Q: What does r2SCAN give for F3 Nb1 O1 in Immm, no. 71?
A: The r2SCAN band gap without spin-orbit coupling is 2.77 eV.

Q: What does r2SCAN give for Ba1 Ga3 La1 O7 in Cmm2, no. 35?
A: The r2SCAN band gap without spin-orbit coupling is 4.05 eV.

Q: What does r2SCAN give for In2 K1 Li1 O4 in Cmcm, no. 63?
A: The r2SCAN band gap without spin-orbit coupling is 1.80 eV.

Q: What does r2SCAN give for Al2 Br1 Cl1 Se2 in Cm, no. 8?
A: The r2SCAN band gap without spin-orbit coupling is 3.69 eV.